We ran r2SCAN meta-GGA on tetragonal CoRuSc4 (space group P4/mmm) and found that its site moments (Co) is 1.44 μB and its site moments (Ru) is 0.06 μB.

We ran r2SCAN meta-GGA on NpIr2B2C (space group I4/mmm) and found that its site moments (Np) is 3.31 μB, its site moments (Ir) is -0.06 μB and its site moments (C) is -0.09 μB.

When monoclinic Cl8PaPb2 (space group C2/m) is calculated with r2SCAN+rVV10, the site moments (Pa) is 0.92 μB.

We ran r2SCAN meta-GGA on Fe10Si (space group C2/m) and found that its site moments (Si) is -0.14 μB.